Sn5P12S5 in Pm; r2SCAN+rVV10; total spin moment 0.00 μB per formula unit
Ho₄IrAl in F-43m; r2SCAN (remark: 4f moments left out); total spin moment 0.00 μB per formula unit
LiSr2AlO4 in P21/m; PBE; total spin moment 0.00 μB per formula unit
Cs₃Hg₂MnCl₉ in R-3m; r2SCAN+U+rVV10 (remark: the magnetic order is undecided); total spin moment 0.00 μB per formula unit
PdPuI₆ in C2/m; r2SCAN+rVV10; total spin moment 0.00 μB per formula unit
baddeleyite-type ScOF; vdW-DF3-opt2; total spin moment 0.00 μB per formula unit
BiB₂Se₆ in P-1; r2SCAN+rVV10; total spin moment 0.00 μB per formula unit
YNiGa₃ in Pnma; r2SCAN; total spin moment 0.00 μB per formula unit
ScMnS3 in Pnma; MS1 (remark: another spin order may be lower); total spin moment 4.0 μB per formula unit
AuMnSb in F-43m; PBE (remark: not the ground state); total spin moment 4.64 μB per formula unit
K₃Mn₂O₈ in R-3m; r2SCAN (remark: the magnetic order is undecided); total spin moment 1.00 μB per formula unit
CrNiRu in P2₁/m; r2SCAN; total spin moment 0.00 μB per formula unit
C15b HfNi₅; PBEsol; total spin moment 0.28 μB per formula unit
LiMgAu₂Sn₂ in P-4m2; PBEsol; total spin moment 0.00 μB per formula unit
CsAg₂TcCl₈ in P-1; r2SCAN+rVV10; total spin moment 0.00 μB per formula unit
BaTiSi₂O₇ in P4bm; r2SCAN; total spin moment 0.00 μB per formula unit